{"formula": "TiRh3", "sg": "Pm-3m", "case": "(111) surface, 6.6 Å film", "xc": "HSE06", "work function [eV]": 4.68}
{"formula": "PtAl3", "sg": "Pnma", "case": "(100) surface, 3.4 Å film", "xc": "AM05", "work function [eV]": 4.37}